compound, space group, theory, remark, result
monoclinic hafnium trisulfide, "P2₁/m, No. 11", r2SCAN, -, conventional cell volume (8 atoms) 169.7 Å³
monoclinic KCaBiI₆, "C2, No. 5", r2SCAN, -, conventional cell volume 881.6 Å³; number of atoms in the cell 18
β-indium monoselenide, -, PBE+D3(BJ), -, conventional cell volume (Z = 4) 235.1 Å³; volume per atom 29.38 Å³
rhombohedral Cs₂ScU₃O₁₂, "R3̄m, No. 166", r2SCAN, -, "conventional cell volume (hexagonal axes, 54 atoms) 1003 Å³"
tetragonal ThPtGa₃, "I4mm, No. 107", r2SCAN+rVV10, -, conventional cell volume 191.6 Å³; number of formula units Z 2; volume per atom 19.16 Å³
Ti3CO8, P1, PBEsol, -, conventional cell volume 231.2 Å³; number of atoms in the cell 12
BiGa2AlN4, Ama2, PBEsol, doubtful: it relaxed to a cell whose proportions differ from the given one's by over 8%, conventional cell volume 416.8 Å³; number of atoms in the cell 32; volume per atom 13.02 Å³
orthorhombic BiRhHf₁₄Ti₈O₄₈, "Cmm2, No. 35", r2SCANh, -, conventional cell volume (144 atoms) 1688 Å³
Cd8Te3SSe4, R3m, PBEsol, -, conventional cell volume (hexagonal axes) 1437 Å³; number of formula units Z 3; volume per atom 29.94 Å³
orthorhombic La₂Ni₂Zn, "Immm, No. 71", PBEsol, -, conventional cell volume (10 atoms) 195.5 Å³
orthorhombic CdMg₃O₄, "Pmm2, No. 25", HSE06, -, conventional cell volume 102.9 Å³; number of formula units Z 1
triclinic Zn₂GeSiSbP₃, "P1, No. 1", PET-MAD-S 1.6 (machine-learned potential), -, conventional cell volume 170.5 Å³; number of atoms in the cell 8